{"formula": "Y4P3Bi", "sg": "Pm-3m", "xc": "PET-MAD-S 1.6+D3(BJ) (machine-learned potential)", "cell volume (Z = 1) [Å³]": 198.1}
{"formula": "NiSnO3", "sg": "R-3", "xc": "r2SCAN", "cell volume (hexagonal axes, Z = 6) [Å³]": 332.8}
{"formula": "ordered AlSe0.5S0.5", "sg": "R3m", "xc": "r2SCAN+D3(BJ)", "cell volume (hexagonal axes) [Å³]": 278.3, "number of atoms in the cell": 12}
{"formula": "Si2Ge3C7", "sg": "Cm", "xc": "PET-MAD-S 1.6 (machine-learned potential)", "cell volume [Å³]": 280.3, "number of atoms in the cell": 24}
{"formula": "Mn3Pd", "sg": "Imm2", "xc": "PBEsol", "cell volume [Å³]": 90.90, "number of atoms in the cell": 8, "volume per atom [Å³]": 11.36}
{"formula": "ReRuB2", "sg": "Imm2", "xc": "r2SCAN", "cell volume [Å³]": 82.56, "number of formula units Z": 2}
{"formula": "Nb3Ag2", "sg": "Fmmm", "xc": "PBEsol", "remark": "doubtful: it relaxed to a cell whose proportions differ from the given one's by over 8%", "cell volume [Å³]": 344.1, "number of formula units Z": 4, "volume per atom [Å³]": 17.20}
{"formula": "PbO2 (lead dioxide)", "sg": "C2/m", "xc": "PBEsol", "cell volume [Å³]": 266.0, "number of formula units Z": 6, "volume per atom [Å³]": 14.78}
{"formula": "Hg3Ag", "sg": "Cmmm", "xc": "LDA", "cell volume (8 atoms) [Å³]": 162.4}
{"formula": "Hg5ZnSe5Te", "sg": "P3", "xc": "OFR2", "cell volume (Z = 1) [Å³]": 344.6}
{"formula": "Be3HgS4", "sg": "P-43m", "xc": "PET-OMAD-S (machine-learned potential)", "cell volume (Z = 1) [Å³]": 132.9, "volume per atom [Å³]": 16.61}
{"formula": "K2RhS2", "sg": "Immm", "xc": "r2SCAN", "cell volume (10 atoms) [Å³]": 240.9}
{"formula": "orthorhombic palladium disulfide", "sg": "Pbca", "xc": "PBE", "cell volume (Z = 4) [Å³]": 270.2, "volume per atom [Å³]": 22.52}
{"formula": "SrMgS2O8", "sg": "R-3", "xc": "PBEsol", "cell volume (hexagonal axes) [Å³]": 421.5, "number of formula units Z": 3, "volume per atom [Å³]": 11.71}
{"formula": "Li5NbO5", "sg": "C2/m", "xc": "r2SCAN", "cell volume [Å³]": 213.0, "number of atoms in the cell": 22}
{"formula": "ZnMoN2", "sg": "P63/mmc", "xc": "AM05", "cell volume [Å³]": 77.11, "number of atoms in the cell": 8}
{"formula": "Ca3SnTe4", "sg": "P4/mmm", "xc": "r2SCAN+rVV10", "cell volume (8 atoms) [Å³]": 256.3}
{"formula": "Rh21CoPt2", "sg": "Immm", "xc": "SevenNet-l3i5 (machine-learned potential)", "cell volume [Å³]": 683.2, "number of formula units Z": 2, "volume per atom [Å³]": 14.23}
{"formula": "CsK2Cr3Te6", "sg": "C2/m", "xc": "PBEsol", "cell volume (24 atoms) [Å³]": 705.0}
{"formula": "Y2Co2CPb2", "sg": "C2/m", "xc": "r2SCAN", "cell volume (Z = 2) [Å³]": 272.0}
{"formula": "Hf2ZrCoNi2Al3", "sg": "Amm2", "xc": "r2SCAN", "cell volume (Z = 2) [Å³]": 279.0}
{"formula": "ZrTiN2", "sg": "R-3m", "xc": "PET-OMAD-S (machine-learned potential)", "cell volume (hexagonal axes) [Å³]": 126.5, "number of formula units Z": 3}
{"formula": "Ga4AlAs3PSb", "sg": "Cm", "xc": "SevenNet-l3i5 (machine-learned potential)", "cell volume [Å³]": 483.9, "number of formula units Z": 2}
{"formula": "Li4CoSn2S7", "sg": "C2", "xc": "MACE-MPA-0 (machine-learned potential)", "cell volume [Å³]": 609.9, "number of formula units Z": 2}